Calculated properties

[HSEsol] monoclinic Cd31TeSe24S8 (Cm, no. 8): density = 5.49 g cm⁻³
[DFT-r2SCAN] layered RhLiO2: density = 6.27 g cm⁻³, energy above the convex hull of competing phases = -15 meV per atom, E_coh per atom = 4.60 eV per atom
[r2SCAN+rVV10] amorphous Ge14Sb5Te81 (remark: a learned potential made the glass): density = 5.551 g cm⁻³, Young's modulus of elasticity = 20.115 GPa, mean coordination number ⟨r⟩ = 2.491, average nearest-neighbor bond length = 2.766 Å, formation energy = 0.078 eV per atom
[r2SCAN+U+rVV10] MnGeTeO6 (P21): density = 6.07 g cm⁻³, energy above the convex hull of competing phases = 45 meV per atom